- CdHg2SSe2 (No. 36), CB electrons: r²SCAN + SOC (remark: The undoped crystal's own electrons and holes change the coefficient by 10 μV/K or more up to 10¹⁸ per cm³ at 600 K and up to 10¹⁹ at 900 K, and the second set's often at heavier doping and lower temperature too. Those values hang on the gap, and on giving electrons and holes the same relaxation time. r2SCAN usually makes a gap too narrow. HSE06 gives these bands a gap of 0.54 eV) highest power factor over relaxation time (with a coefficient of at least 100 microvolt per K, 300 K) 0.49 ×10¹⁰ W/(m K² s), highest power factor over relaxation time (with a coefficient of at least 100 microvolt per K, 600 K) 1.7 ×10¹⁰ W/(m K² s), highest power factor over relaxation time (with a coefficient of at least 100 microvolt per K, 900 K) 3.5 ×10¹⁰ W/(m K² s)
- CaB2C2 (I4/mcm), holes: r²SCAN + SOC (remark: The undoped crystal's own electrons and holes change the coefficient by 10 μV/K or more up to 10¹⁸ per cm³ at 600 K and up to 10¹⁹ at 900 K, and the second set's often at heavier doping and lower temperature too. Those values hang on the gap, and on giving electrons and holes the same relaxation time. r2SCAN usually makes a gap too narrow. HSE06 gives these bands a gap of 0.98 eV) highest power factor over relaxation time (with a coefficient of at least 100 microvolt per K, 300 K) 20 ×10¹⁰ W/(m K² s)
- La2O7Pt2 (No. 227), CB electrons: r²SCAN + SOC (remark: The undoped crystal's own electrons and holes change the coefficient by 10 μV/K or more up to 10¹⁸ per cm³ at 900 K, and the second set's often at heavier doping and lower temperature too. Those values hang on the gap, and on giving electrons and holes the same relaxation time. r2SCAN usually makes a gap too narrow. HSE06 gives these bands a gap of 2.43 eV) highest power factor over relaxation time (300 K) 8.1 ×10¹⁰ W/(m K² s), highest power factor over relaxation time (600 K) 21 ×10¹⁰ W/(m K² s), highest power factor over relaxation time (900 K) 33 ×10¹⁰ W/(m K² s)
- CuN2P (No. 122), hole carriers: HSE06 + SOC highest power factor over relaxation time (300 K) 25 ×10¹⁰ W/(m K² s), highest power factor over relaxation time (600 K) 34 ×10¹⁰ W/(m K² s), highest power factor over relaxation time (900 K) 33 ×10¹⁰ W/(m K² s)
- As2MgZn2 (No. 164), CB electrons: HSE06 + SOC highest power factor over relaxation time (300 K) 12 ×10¹⁰ W/(m K² s), highest power factor over relaxation time (600 K) 33 ×10¹⁰ W/(m K² s), highest power factor over relaxation time (900 K) 67 ×10¹⁰ W/(m K² s)
- BaCuErS3 (No. 63), hole carriers: r²SCAN + SOC highest power factor over relaxation time (300 K) 8.1 ×10¹⁰ W/(m K² s), highest power factor over relaxation time (600 K) 20 ×10¹⁰ W/(m K² s), highest power factor over relaxation time (900 K) 29 ×10¹⁰ W/(m K² s)
- BaAu2Te2 (I41/amd), holes: HSE06 + SOC highest power factor over relaxation time (with a coefficient of at least 100 microvolt per K, 300 K) 7.5 ×10¹⁰ W/(m K² s)
- β-potassium silanide, CB electrons: HSE06 + SOC highest power factor over relaxation time (with a coefficient of at least 100 microvolt per K, 300 K) 11 ×10¹⁰ W/(m K² s)
- CaCuScTe3 (No. 11), hole carriers: HSE06 + SOC highest power factor over relaxation time (with a coefficient of at least 100 microvolt per K, 300 K) 4.9 ×10¹⁰ W/(m K² s)
- MgIn2GeN4 (I-42m), electrons: r²SCAN + SOC highest power factor over relaxation time (300 K) 1.5 ×10¹⁰ W/(m K² s), highest power factor over relaxation time (600 K) 4.1 ×10¹⁰ W/(m K² s), highest power factor over relaxation time (900 K) 7.5 ×10¹⁰ W/(m K² s)
- H4MgNiYb (No. 198), hole carriers: r²SCAN + SOC (remark: The undoped crystal's own electrons and holes change the coefficient by 10 μV/K or more up to 10²⁰ per cm³ at 300 K, up to 10²¹ at 600 K and up to 10²¹ at 900 K, and the second set's often at heavier doping and lower temperature too. Those values, of which some even have their sign reversed, hang on the gap, and on giving electrons and holes the same relaxation time. r2SCAN usually makes a gap too narrow. HSE06 gives these bands a gap of 1.86 eV; The holes are so heavy that they may hop rather than move in bands, which the calculation assumes) highest power factor over relaxation time (300 K) 1.0 ×10¹⁰ W/(m K² s)
- Ag2CdSe2SnTe2 (No. 42), hole carriers: HSE06 + SOC highest power factor over relaxation time (with a coefficient of at least 100 microvolt per K, 300 K) 5.8 ×10¹⁰ W/(m K² s)
- F8GeSn2 (No. 12), hole carriers: r²SCAN + SOC highest power factor over relaxation time (300 K) 19 ×10¹⁰ W/(m K² s), highest power factor over relaxation time (600 K) 22 ×10¹⁰ W/(m K² s), highest power factor over relaxation time (900 K) 20 ×10¹⁰ W/(m K² s)